Calculated properties

Cd4 S1 Te3 (Pmn21); r2SCAN+rVV10; bulk modulus: 47 GPa
Sc2SbTe (R-3m); DFT-PBEsol; bulk modulus: 70 GPa
S1 Sb1 Sc2 (R3m); DFT-r2SCAN; bulk modulus: 81 GPa
Co1 N1 Sr1 (Cmcm); DFT-r2SCAN; bulk modulus: 66 GPa